DFT results

r2SCAN meta-GGA predicts that AuCuPt₂ [I4/mmm, #139] has a D_calc of 17.99 g/cm³, a mean nearest-neighbour distance of 2.751 Å, a unit cell dimension a of 3.891 Å and a mean Au-site bond distance (CN = 12) of 2.769 Å.
r2SCAN meta-GGA predicts that a random alloy of BaIr0.25Rh0.75In2 [Cmcm] has a heat of mixing of 1.2 meV atom⁻¹, an enthalpic interaction parameter of 0.026 eV per shared site, a D_calc of 7.79 g/cm³ and an excess volume relative to Vegard's law of 0.1 %.
r2SCAN+rVV10 predicts that amorphous In6Se94 (remark: a learned potential made the glass) has a material density of 4.41 g/cm³.
HSE06 hybrid DFT gives CaNiO₉P₂V [Pnma, #62] a computed min. direct gap of 3.57 eV.
r2SCAN meta-GGA predicts that the CoOs₃Sb₄Ta₃Ti (11-20) surface [R3m, #160] (spin polarization neglected) has a surface energy of 2.33 J/m^2.
r2SCAN+rVV10 predicts that Cl₆Cs₃Sc [C2/c, #15] has a DOS effective mass m_d* of the conduction band of 9.5 m_e, an effective density of states at the conduction band edge at 300 K of 7.3e+20 per cm³, an energy difference between the first and second conduction bands of 0.00 eV, an effective mass of holes of 8.3 m_e, a density of states effective mass of holes of 6.5 m_e and a valence band effective density of states N_v at 300 K of 4.2e+20 per cm³.
DFT (PBEsol) gives AlNi₂Pd [P4/mmm, #123] a unit cell dimension a of 3.614 Å, a length of lattice vector c of 3.697 Å, a D_calc of 8.622 g/cm³ and a mean nearest-neighbour distance of 2.556 Å.
r2SCAN meta-GGA gives Co₅Ga₂Y₂ [R-3m, #166] a logarithmic volume derivative of the magnetic moment of 1.28 and a modulus of hydrostatic compression of 121 GPa.
r2SCAN, against HSE06's band edges gives the point defect Ir_V in beta-silver vanadium trioxide [Cm, #8] a position of the defect's donor level below E_CBM of 1.48 eV, an acceptor level above the VBM of 1.91 eV and a min(E_T − E_V, E_C − E_T) for the deepest defect level of 1.37 eV.
r2SCAN+rVV10 gives Eu₂LaNSn [P4/mmm, #123] a Fermi-level DOS projected onto La 5d orbitals (per eV per La atom) of 0.12, a Fermi-level DOS projected onto La 4f orbitals (per eV per La atom) of 0.016, a Fermi-level DOS projected onto Eu 5d orbitals (per eV per Eu atom) of 0.080, a Fermi-level DOS projected onto Eu 4f orbitals (per eV per Eu atom) of 1.31, a Fermi-level DOS projected onto Sn 5s orbitals (per eV per Sn atom) of 0.002 and a Fermi-level DOS projected onto Sn 5p orbitals (per eV per Sn atom) of 0.071.
DFT (PBEsol) predicts that monazite-type strontium chromate(VI) has a heat of formation of -2.45 eV atom⁻¹. As measured, it has a formation enthalpy of -1435 kJ/mol (monoclinic).
r2SCAN+rVV10 gives Tl3Sn2TaS6 [C2/m] a conduction-band effective mass along a of 0.68 m_e, an electron effective mass along the b axis of 0.75 m_e and an electron effective mass perpendicular to the ab plane of 4.8 m_e.
r2SCAN meta-GGA gives yttrium cyanamide (Y₂(CN₂)₃) [R-3c, #167] an α_e of 3.16, a binding energy of the electron polaron of 207 meV and a mean longitudinal optical phonon energy of 64 meV.
r2SCAN meta-GGA predicts that GeSi₃Ti₂ [C222₁, #20] has an electron-phonon coupling parameter λ_ep of 0.33, a percentage of the electron-phonon coupling constant λ from the three lowest branches of 11 %, a superconducting T_c of 0.00 K, a T_c^aniso of 0.00 K, a γ (with electron-phonon mass enhancement) of 6.9 mJ/(K² mol of formula units) and a density of states at the Fermi level for both spins of 0.37 per eV per atom.
r2SCAN+rVV10 with HSE06 band edges gives Pbam Bi2Al4O9(010) on Pnma Sb2S3(100) an E_v(Bi₂Al₄O₉) - E_v(Sb₂S₃) of -1.46 eV and an E_c(Bi₂Al₄O₉) - E_c(Sb₂S₃) of 0.618 eV.
OFR2 predicts that MnCo2S4 [P-1] (remark: not the ground state) has a total magnetic moment per atom of 0.00 μB/atom.
r2SCAN+U predicts that CaO₆Si₂V [C2/c, #15] has a T_MFA of 329 K, an asymptotic Curie temperature of -330 K, a bandwidth of spin-wave excitations of 57 meV, a maximum magnon velocity of 22 km s⁻¹ and a lowest spin-wave speed c_min of 4.1 km s⁻¹.
r2SCAN meta-GGA predicts that CuPbSm [P6₃mc, #186] has a real part of the dielectric function at 633 nm of 1.8 and a dielectric loss factor ε″ at 633 nm wavelength of 34.
r2SCAN meta-GGA predicts that TiCu6Zn5 [Cmmm] has a cell volume per atom of 12.7 Å³ per atom.
r2SCAN+rVV10 gives a body-centered cubic Na (100)/NaCl-type ThP (100) stack, fit 2 a work of separation of 0.582 J/m^2, a shortest interfacial contact distance of 2.74 Å and a work function difference (Na minus ThP) of -0.163 eV.
r2SCAN+U gives CoF₉Pd₂ [C2, #5] (remark: has imaginary modes; may be too low, without LO-TO splitting) a maximum phonon frequency of 598 1/cm.
r2SCAN+rVV10 predicts that CsLiBa2La4NF15 [Cmmm] has a total magnetic moment per atom of 0.00 μB/atom.
DFT (PBEsol) gives Cu₂S₅Sr₂U [C2/m, #12] (+2% [001] uniaxial strain) a cell volume per atom of 20.9 Å³ per atom.
r2SCAN+rVV10 gives SrSn4Se8 [R-3m] an unscreened free-electron (Drude) plasma energy of 2.42 eV, a smallest principal value of unscreened ħω_p of 1.26 eV, a position of the lowest plasmon resonance of 1.05 eV, a width of the transparent region above the plasmon frequency of 0.00 eV, a solar absorptance of an opaque sample of 73 % and a visible light transmittance of a 10 nm film of 65 %.
r2SCAN meta-GGA gives IrLa₄Pt₂ [C2/m, #12] an elastic constant C12 of 42.0 GPa, an elastic constant C13 of 20.5 GPa, an elastic constant C22 of 94.4 GPa, an elastic constant C23 of 43.7 GPa and an elastic constant C33 of 75.2 GPa.
r2SCAN meta-GGA predicts that BaCu₂S₄Si [I222, #23] has a S quadrupolar coupling constant C_Q (absolute value) of 16.0 MHz and a position of the highest-frequency peak in the sulfur NQR spectrum of 8.53 MHz.
PBEsol+DMFT at 600 K gives NaNbO₆SrV [P2₁, #4] a magnetic-ion character at the poorer band edge in DMFT, set to 0 if gapless or if a wide band determines the gap of 69 %.
isotropic Eliashberg theory in r2SCAN predicts that CaCd₄Sr [P6/mmm, #191] has an isotropic Eliashberg T_c (r2SCAN) of 0.3 K.
r2SCAN meta-GGA predicts that beta-HfMo2O8 [C2/c] has an α_e of 2.91, a binding energy of the electron polaron of 206 meV, a polaron effective mass m*_p (electron) of 3.3 m_e and a mean longitudinal optical phonon energy of 68 meV.
r2SCAN with HSE06's shift predicts that La₁₆.₆Si₁₃.₇Al₁₂.₄O₃₀.₄N₂₆.₉ glass (remark: a learned potential made the glass) has a computed Tauc optical gap of 3.953 eV and an index of refraction at 633 nm of 2.062.
r2SCAN meta-GGA gives Fe2Al3Ga [C2] (-1% biaxial strain in the (001) plane) a minimum optical phonon frequency ω_min at the Γ point (imaginary modes negative) of 117.8 1/cm.
r2SCAN+U+rVV10 predicts that Cl₃CrHg [R-3, #148] has a cell volume per atom of 26.7 Å³ per atom.